When an O vacancy defect (Vac_O) in trigonal Ag2InGaO4 (P-3m1) (site 2d at 1/3 2/3 0.42) is calculated with r²SCAN with HSE06 band edges (remark: further charges may be stable), the unpaired electrons (charge +1) is 1 and the unpaired electrons (charge 0) is 0.00.
We ran r²SCAN+rVV10 with HSE06 band edges on Cl vacancy in C7H6Cl2N4 (P21/c) (site 4e at 0.21 0.54 0.84) and found that its unpaired electrons (charge +1) is 0.00, its unpaired electrons (charge 0) is 1 and its unpaired electrons (charge -1) is 0.00.
When the F self-interstitial (F_i) in monoclinic Ba2Mg3F10 (C2/m) is calculated with r²SCAN with HSE06 band edges, the unpaired electrons (charge +1) is 0.00, the unpaired electrons (charge 0) is 1 and the unpaired electrons (charge -1) is 0.00.
When a substitutional Mn impurity at the Ga site (Mn_Ga) in CuAu-ordered Ga2AsP (P-4m2) is calculated with r²SCAN with HSE06 band edges, the unpaired electrons (charge 0) is 4 and the unpaired electrons (charge -1) is 5.
When the O self-interstitial (O_i) in orthorhombic RbNa2BO3 (Pmmn) is calculated with r²SCAN with HSE06 band edges (remark: further charges may be stable), the unpaired electrons (charge 0) is 0.00, the unpaired electrons (charge -1) is 1 and the unpaired electrons (charge -2) is 0.00.
When interstitial S in Mg2GeS4 (Pnma) is calculated with r²SCAN with HSE06 band edges, the unpaired electrons (charge +2) is 0.00, the unpaired electrons (charge +1) is 1, the unpaired electrons (charge 0) is 0.00 and the unpaired electrons (charge -2) is 0.00.
We ran r²SCAN with HSE06 band edges on a substitutional C impurity at the O site (C_O) in orthorhombic bismuth triborate (site 4a at 0.21 0.31 0.54) and found that its unpaired electrons (charge +4) is 0.00, its unpaired electrons (charge +2) is 0.00, its unpaired electrons (charge +1) is 1, its unpaired electrons (charge 0) is 0.00 and its unpaired electrons (charge -2) is 0.00.
We ran r²SCAN+rVV10 with HSE06 band edges on a N-on-Br antisite (N_Br) in tetragonal ThNBr (thorium nitride bromide) (P4/nmm) (remark: further charges may be stable) and found that its unpaired electrons (charge +4) is 0.00, its unpaired electrons (charge +3) is 1, its unpaired electrons (charge +1) is 1, its unpaired electrons (charge 0) is 0.00 and its unpaired electrons (charge -2) is 0.00.
We ran r²SCAN+rVV10 with HSE06 band edges on Zr on Y's site in YBiSe3 (P21/m) and found that its unpaired electrons (charge +1) is 0.00 and its unpaired electrons (charge 0) is 1.
We ran r²SCAN with HSE06 band edges on Pd on La's site in hexagonal La2O3 (P-3m1) (remark: further charges may be stable) and found that its unpaired electrons (charge +2) is 1, its unpaired electrons (charge +1) is 0.00, its unpaired electrons (charge -1) is 0.00 and its unpaired electrons (charge -3) is 0.00.
We ran r²SCAN with HSE06 band edges on a Ta-on-La antisite (Ta_La) in monoclinic lanthanum tantalate (remark: further charges may be stable) and found that its unpaired electrons (charge +2) is 0.00 and its unpaired electrons (charge +1) is 1.
When a substitutional O impurity at the Se site (O_Se) in monoclinic FeSbSe (P21/c) is calculated with r²SCAN with HSE06 band edges, the unpaired electrons (charge +2) is 2 and the unpaired electrons (charge +1) is 1.
When Cu on Zn's site in stannite CuZn2InS4 (I-42m) is calculated with r²SCAN with HSE06 band edges, the unpaired electrons (charge 0) is 1 and the unpaired electrons (charge -1) is 0.00.
We ran r²SCAN+rVV10 with HSE06 band edges on a Ta vacancy defect (Vac_Ta) in orthorhombic Rb2CuTaSe4 (Fddd) (remark: further charges may be stable) and found that its unpaired electrons (charge +1) is 0.00, its unpaired electrons (charge 0) is 1, its unpaired electrons (charge -1) is 0.00, its unpaired electrons (charge -2) is 1 and its unpaired electrons (charge -3) is 0.00.
When Si on V's site in CaV2O6 (C2/m) is calculated with r²SCAN with HSE06 band edges (remark: further charges may be stable), the unpaired electrons (charge 0) is 1 and the unpaired electrons (charge -1) is 0.00.
We ran r²SCAN with HSE06 band edges on a substitutional As impurity at the Se site (As_Se) in chalcopyrite silver aluminium selenide and found that its unpaired electrons (charge +1) is 0.00, its unpaired electrons (charge 0) is 1 and its unpaired electrons (charge -1) is 0.00.
When a substitutional Nb impurity at the Zr site (Nb_Zr) in cubic zirconium tungstate (P213) is calculated with r²SCAN with HSE06 band edges, the unpaired electrons (charge +1) is 0.00, the unpaired electrons (charge 0) is 1, the unpaired electrons (charge -1) is 2 and the unpaired electrons (charge -2) is 3.
When the O self-interstitial (O_i) in rhombohedral Ba3(AsO4)2 (barium arsenate) (R-3m) is calculated with r²SCAN with HSE06 band edges (remark: further charges may be stable), the unpaired electrons (charge +1) is 1, the unpaired electrons (charge 0) is 0.00 and the unpaired electrons (charge -2) is 0.00.
When O vacancy in DyBi2O4I (P4/mmm) is calculated with r²SCAN with HSE06 band edges, the unpaired electrons (charge +2) is 0.00, the unpaired electrons (charge +1) is 1 and the unpaired electrons (charge 0) is 0.00.
When an O vacancy defect (Va_O) in triclinic magnesium pyrovanadate (site 2i at 0.32 0.26 0.23) is calculated with r²SCAN with HSE06 band edges (remark: further charges may be stable), the unpaired electrons (charge +2) is 0.00 and the unpaired electrons (charge +1) is 1.
We ran r²SCAN with HSE06 band edges on a substitutional W impurity at the Nb site (W_Nb) in trigonal Ba3ZnNb2O9 (barium zinc niobate) (P-3m1) (remark: further charges may be stable) and found that its unpaired electrons (charge +1) is 0.00 and its unpaired electrons (charge 0) is 1.
When an O vacancy defect (Vac_O) in monoclinic CaBi2O4 (C2/m) (site 4i at 0.37 0 0.04) is calculated with r²SCAN with HSE06 band edges, the unpaired electrons (charge +2) is 0.00, the unpaired electrons (charge +1) is 1 and the unpaired electrons (charge 0) is 0.00.
We ran r²SCAN+rVV10 with HSE06 band edges on a K vacancy defect (Vac_K) in rhombohedral K4BeP2 (R-3m) (site 6c at 0 0 0.21) (remark: further charges may be stable) and found that its unpaired electrons (charge 0) is 1 and its unpaired electrons (charge -1) is 0.00.
When the Ge self-interstitial (Ge_i) in trigonal Ge3SiO8 (P3221) is calculated with r²SCAN with HSE06 band edges (remark: further charges may be stable), the unpaired electrons (charge +4) is 0.00, the unpaired electrons (charge +3) is 1, the unpaired electrons (charge +2) is 0.00 and the unpaired electrons (charge 0) is 0.00.